Simulation summary

Compound  Symmetry  Case  Method  Near-Fermi-level density of states (DOS, window half-width ≈ 0.2 eV) [states/eV per atom]
(001) Ca4IrCu surface  C2/c, #15  8.0-Å-thick slab  HISS  0.558
Hf3GeSn2  P3m1  -  DFT-PBEsol  0.740